DFT (PBE) run on NbWSi4 (Cmmm) finished: unit cell volume (12 atoms) = 170.4 Å³
DFT (PBEsol) run on Nb3W (Pm-3n) finished: unit cell volume = 138.6 Å³, number of atoms in the cell = 8
r2SCAN meta-GGA run on HfZrTi8Mn2 (P-1) finished: unit cell volume = 200.6 Å³, number of atoms in the cell = 12
SOGGA run on Zr4As3O (Cmmm) finished: unit cell volume (Z = 2) = 283.3 Å³, volume per atom = 17.71 Å³
r2SCAN+rVV10 run on Pb4OSe3 (Pmmn) finished: unit cell volume = 435.5 Å³, number of formula units Z = 2, volume per atom = 27.22 Å³
r2SCAN meta-GGA run on Be2Cd2SeTe3 (Fmm2) finished: unit cell volume = 862.2 Å³, number of formula units Z = 4, volume per atom = 26.95 Å³
MACE-MPA-0 (machine-learned potential) run on Hg6Mg2SeSTe6 (Pm) finished: unit cell volume = 546.7 Å³, number of formula units Z = 1
HISS run on ZnHgCd2Te4 (Pm) finished: unit cell volume = 264.8 Å³, number of atoms in the cell = 8, volume per atom = 33.10 Å³
r2SCAN+U run on V3HfO9 (Cmc2_1) finished: unit cell volume = 718.1 Å³, number of atoms in the cell = 52
r2SCAN meta-GGA run on CuAuCs2O2 (C2/m) finished: unit cell volume = 337.8 Å³, number of atoms in the cell = 12
PBE+D3(BJ) run on SnPbAs2 (R3m) finished: unit cell volume (hexagonal axes) = 403.0 Å³, number of formula units Z = 3
DFT-LDA run on Sn3HfO8 (C2/m) finished: unit cell volume = 286.3 Å³, number of formula units Z = 2
r2SCAN+rVV10 run on CaMgCl4 (I41/a) finished: unit cell volume = 568.6 Å³, number of atoms in the cell = 24
DFT (PBE) run on CdNa2Ge (F-43m) finished: unit cell volume = 355.2 Å³, number of atoms in the cell = 16, volume per atom = 22.20 Å³
r2SCAN meta-GGA run on BaIr2BAs (I4mm) finished: unit cell volume = 194.1 Å³, number of formula units Z = 2
DFT (PBE) run on GaCdScC2 (P-4m2) finished: unit cell volume = 79.40 Å³, number of formula units Z = 1
AM05 run on Sc2FeTl4Sn2 (I4/mmm) finished: unit cell volume (18 atoms) = 422.8 Å³
DFT (PBEsol) run on Ni2ZrMgSb2 (R3m) finished: unit cell volume (hexagonal axes) = 331.3 Å³, number of atoms in the cell = 18, volume per atom = 18.41 Å³
MACE-MPA-0 (machine-learned potential) run on AuLaOS (Cmme) finished: unit cell volume = 308.4 Å³, number of formula units Z = 4, volume per atom = 19.27 Å³
r2SCANh run on beta-GaLiO2 finished: unit cell volume = 170.2 Å³, number of atoms in the cell = 16
LDA+U run on Al2ZnS4 (P-42m) finished: unit cell volume (7 atoms) = 135.2 Å³
r2SCAN+rVV10 run on Ni3CoSi4 (Pm) finished: unit cell volume = 93.75 Å³, number of atoms in the cell = 8
RPBE run on NaLuS2 (R-3m) finished: unit cell volume (hexagonal axes, Z = 3) = 275.8 Å³
PET-OMat-S (machine-learned potential) run on Al4InAsSb4 (Imm2) finished: unit cell volume = 599.2 Å³, number of atoms in the cell = 20
r2SCAN+U run on RuMnO4 (P2_1/c) finished: unit cell volume = 119.4 Å³, number of atoms in the cell = 12, volume per atom = 9.950 Å³
r2SCAN+rVV10 run on In2ClF (P2_1/m) finished: unit cell volume = 189.1 Å³, number of formula units Z = 2, volume per atom = 23.64 Å³
SevenNet-0 (machine-learned potential) run on PdRh2Si2 (P4/mbm) finished: unit cell volume (10 atoms) = 137.6 Å³
r2SCAN meta-GGA run on Au3Cu4 (Immm) finished: unit cell volume = 197.7 Å³, number of atoms in the cell = 14, volume per atom = 14.12 Å³
revPBE run on orthorhombic PdGe finished: unit cell volume = 135.0 Å³, number of atoms in the cell = 8
DFT-LDA run on CrAg3Se4 (P-43m) (remark: doubtful) finished: unit cell volume = 214.6 Å³, number of atoms in the cell = 8
PET-OMat-S (machine-learned potential) run on PtNiGe2 (Pmc21) finished: unit cell volume (8 atoms) = 121.9 Å³
HISS run on Cs2TeCl4Br2 (I4/mmm) finished: unit cell volume (18 atoms) = 631.0 Å³